Calculations on La₄Bi₂SeS [Imma, no. 74] with r2SCAN+rVV10 yield an energy above hull of 44 meV/atom, a cohesive energy of 5.27 eV/atom, a states at Fermi level of 0.36 per eV per atom, an unenhanced Sommerfeld coefficient of 6.80 mJ/(mol K²), a density of 7.19 g/cm³ and a formation energy with spin-orbit coupling of -1.789 eV/atom.
With r2SCAN+rVV10, we obtain for Ca₃Pa₂PuAs₆ [C2/m, no. 12] an energy above hull of 15 meV/atom, a cohesive energy of 4.93 eV/atom, a states at Fermi level of 0.57 per eV per atom, an unenhanced Sommerfeld coefficient of 16.2 mJ/(mol K²), a density of 6.87 g/cm³ and a formation energy with spin-orbit coupling of -1.411 eV/atom.
With r²SCAN, we obtain for Y₃Ni₄Sn₂ [C2/m, no. 12] an energy above hull of 76 meV/atom, a cohesive energy of 4.69 eV/atom, a states at Fermi level of 0.54 per eV per atom, an unenhanced Sommerfeld coefficient of 11.52 mJ/(mol K²), a density of 7.05 g/cm³ and a formation energy with spin-orbit coupling of -0.524 eV/atom.
Calculations on Mn₃Ir [P6₃/mmc, no. 194] with r²SCAN yield an energy above hull of 28 meV/atom, a cohesive energy of 4.54 eV/atom, a states at Fermi level of 0.51 per eV per atom, an unenhanced Sommerfeld coefficient of 4.84 mJ/(mol K²), a density of 10.49 g/cm³ and a formation energy with spin-orbit coupling of -0.332 eV/atom. In the lab, Mn3Ir (L12 (AuCu3 type), Pm-3m) shows a density of 11070 kg/m³, or 11.07 g/cm³.
With r²SCAN, we obtain for Sr₂PdAmO₆ [P2₁/c, no. 14] an energy above hull of 12 meV/atom, a cohesive energy of 5.07 eV/atom, a states at Fermi level of 0.04 per eV per atom, an unenhanced Sommerfeld coefficient of 0.9 mJ/(mol K²), a density of 7.47 g/cm³ and a formation energy with spin-orbit coupling of -2.416 eV/atom.
Calculations on La2Ta3Si4 [P21/c] with r²SCAN yield an energy above hull of 100 meV/atom, a cohesive energy of 6.23 eV/atom, a states at Fermi level of 0.50 per eV per atom, an unenhanced Sommerfeld coefficient of 10.53 mJ/(mol K²), a density of 8.95 g/cm³ and a formation energy with spin-orbit coupling of -0.633 eV/atom.
With r²SCAN, we obtain for CsPtNpO₆ [Imma, no. 74] an energy above hull of 57 meV/atom, a cohesive energy of 5.00 eV/atom, a states at Fermi level of 0.63 per eV per atom, an unenhanced Sommerfeld coefficient of 13.32 mJ/(mol K²), a density of 7.43 g/cm³ and a formation energy with spin-orbit coupling of -1.968 eV/atom.
Calculations on TiTa₃Mn₄ [P4/mmm, no. 123] with r²SCAN yield an energy above hull of 13 meV/atom, a cohesive energy of 5.30 eV/atom, a states at Fermi level of 0.54 per eV per atom, an unenhanced Sommerfeld coefficient of 10.16 mJ/(mol K²), a density of 12.13 g/cm³ and a formation energy with spin-orbit coupling of -0.131 eV/atom.
With r²SCAN, we obtain for KHf₄CN₄ [R3̄m, no. 166] an energy above hull of 6 meV/atom, a cohesive energy of 6.89 eV/atom, a states at Fermi level of 0.09 per eV per atom, an unenhanced Sommerfeld coefficient of 2.1 mJ/(mol K²), a density of 10.39 g/cm³ and a formation energy with spin-orbit coupling of -1.585 eV/atom.
Calculations on ScRhGe [Pnma, no. 62] with r²SCAN yield an energy above hull of 0.0 meV/atom, a cohesive energy of 5.50 eV/atom, a states at Fermi level of 0.34 per eV per atom, an unenhanced Sommerfeld coefficient of 2.40 mJ/(mol K²) and a density of 7.34 g/cm³.
With r²SCAN, we obtain for Y₆Ge₃Se₂S [C2/m, no. 12] an energy above hull of 27 meV/atom, a cohesive energy of 5.34 eV/atom, a states at Fermi level of 0.14 per eV per atom, an unenhanced Sommerfeld coefficient of 4.1 mJ/(mol K²) and a density of 5.29 g/cm³.
Calculations on Ba3WN3 [P63/m] with r2SCAN+rVV10 yield an energy above hull of 31 meV/atom, a cohesive energy of 5.19 eV/atom, a states at Fermi level of 0.14 per eV per atom, an unenhanced Sommerfeld coefficient of 2.24 mJ/(mol K²), a density of 6.28 g/cm³ and a formation energy with spin-orbit coupling of -0.980 eV/atom.